BiLa6Se3S2 (C2/m) / r²SCAN+rVV10 / interband ε2 at 3 eV: 4.0 / interband ε2 at 5 eV: 7.0
rock-salt europium telluride (Fm-3m) / PBE0 / theoretical lowest direct bandgap: 2.54 eV
ordered GaP0.5As0.25Sb0.25 (Pmm2) / GFN1-xTB (tight binding) / minimum optical phonon frequency ω_min at the Γ point (imaginary modes negative): 44.58 cm-1
SrLaI4 (C2/c) / r²SCAN + spin-orbit coupling (remark: The undoped crystal's own electrons and holes change the coefficient by 10 μV/K or more up to 10²⁰ per cm³ at 300 K, up to 10²⁰ at 600 K and up to 10²⁰ at 900 K, and the second set's often at heavier doping and lower temperature too. Those values hang on the overlap, and on giving electrons and holes the same relaxation time. r2SCAN can close a real gap) / thermopower of the undoped material at 300 K assuming DOS-proportional scattering: 21 uV/K / thermopower of the undoped material at 600 K assuming DOS-proportional scattering: 29 uV/K / thermopower of the undoped material at 900 K assuming DOS-proportional scattering: 33 uV/K
Se0.65Si0.35 glass / r²SCAN (remark: a learned potential made the glass) / static relative permittivity: 6.083
YHAt2 (P6_3/mmc) / r²SCAN + spin-orbit coupling / r2SCAN Eg w/ SOC: 2.06 eV
FrPbCO3F (P-6m2) / r²SCAN / DOS effective mass md* of the conduction band: 0.66 m_0 / effective conduction band density of states (300 K): 1.3e+19 per cm³ / ΔE to next CB: 1.94 eV / effective mass of a hole (m*h): 0.94 m_0 / hole DOS mass mdh: 1.6 m_0 / effective DOS Nv (T = 300 K): 5.2e+19 per cm³
CaRb2CsF5 (Immm) / r²SCAN + spin-orbit coupling / hole-band spin splitting: 0.00 meV / linear-in-k valence-band spin-splitting parameter: 0.00 eV Å / spin-orbit-induced spin splitting in the conduction band: 0.00 meV / spin-splitting parameter α of the conduction band: 0.00 eV Å
GaSe on BiBrTe / r²SCAN+rVV10 / Eb: 11.6 meV Å⁻² / vertical distance between the layers: 3.65 angstrom / potential step due to the interface dipole: -0.0228 eV
TaSe2S (Cmcm) / r²SCAN+rVV10 / second-order elastic constant C44: 9.0 GPa / second-order elastic constant C55: 49.8 GPa / second-order elastic constant C66: 12.0 GPa
PtSc6As2 (P-62m) / r²SCAN / Curie temperature: 486 K / molecular-field ordering temperature: 682 K / ΘCW: 666 K / spin-wave bandwidth: 801 meV
C7H14O2Cl2 (P1) / r²SCAN + spin-orbit coupling / hole-band spin splitting: 5 meV / spin-orbit-induced spin splitting in the conduction band: 0.00 meV
CsNdCdTe3 (Cmcm) / r²SCAN+rVV10 / electron effective mass me* along the a direction: 0.26 m_0 / conduction-band effective mass along c: 1.4 m_0 / me*[010]: 1.9 m_0
Cu3Ga3SiTe8 (P-4) / HSE06 / theoretical band gap Eg: 1.63 eV
SnPtLa (P-6m2) / HSEsol / minimum optical phonon frequency ω_min at the Γ point (imaginary modes negative): 83.46 cm-1
MgSrBa (I4mm) / r²SCAN / main component Vzz of the EFG tensor at Ba: -3.25 ×10²¹ V/m² / asymmetry parameter of the electric field gradient at Ba: 0.00 / modulus of the barium nuclear quadrupole coupling e²Qq/h: 18.5 MHz / highest Ba NQR frequency: 9.26 MHz / main component Vzz of the EFG tensor at Sr: 1.14 ×10²¹ V/m² / asymmetry parameter of the electric field gradient at Sr: 0.00
ZrCdN2 (I4_1/amd), +1.5% uniaxial strain along [001] / HLE17 / theoretical minimum direct band gap: 1.877 eV
Ga2BaSe2S2 (Cccm) / r²SCAN+rVV10 shifted to the HSE06 gap / long-wavelength limit of the optical refractive index n∞: 2.26 / ion-clamped dielectric constant: 5.12 / real refractive index (589 nm): 2.36 / Δn (long-wavelength limit): 0.177 / birefringence value (Δn) at λ = 589 nm: 0.208 / νd: 18
ordered Cd0.2Zn0.8Te0.8S0.2 (Imm2), holes in the valence band / HSE06 + spin-orbit coupling / Seebeck coefficient at 900 K and a carrier concentration of 1e+18 cm⁻³: 592 uV/K / Seebeck coefficient at 900 K and a carrier concentration of 1e+19 cm⁻³: 395 uV/K / Seebeck coefficient at 900 K and a carrier concentration of 1e+20 cm⁻³: 211 uV/K / Seebeck coefficient at 900 K and a carrier concentration of 1e+21 cm⁻³: 82 uV/K
MoTe4Br (P-1) / HSE06 + spin-orbit coupling / Seebeck coefficient along the maximum-conductivity direction at zero doping and T = 600 K: -719 uV/K / Seebeck coefficient along the maximum-conductivity direction at zero doping and T = 900 K: -561 uV/K / thermoelectric power of the undoped crystal along its second-best conducting axis at 600 K: -221 uV/K / thermoelectric power of the undoped crystal along its second-best conducting axis at 900 K: -184 uV/K / intrinsic Seebeck coefficient along the least conductive principal axis at 900 K: 118 uV/K
potassium triniobate (Cmcm), point defect F_O, site 8f at 0 0.43 0.56 / r²SCAN with HSE06 band edges (remark: further charges may be stable) / (+/0) CTL above the VBM: 3.67 eV
La5Co2Te (I4/mcm) / r²SCAN / theoretical band gap Eg: 0.00 eV
Ga2MgSc (P4/mmm) / r²SCAN (remark: metallic, and in good metals electrons carry most of the heat) / Pugh's ratio B/G: 1.22 / longitudinal acoustic velocity: 5.68 km/s / transverse speed of sound: 3.55 km/s / mean sound velocity vm: 3.91 km/s / Debye temperature: 445 K / minimum lattice thermal conductivity: 1.0 W/(m·K)
CrTi5N6 (C2/m) / r²SCAN / second-order elastic constant C46: 33.0 GPa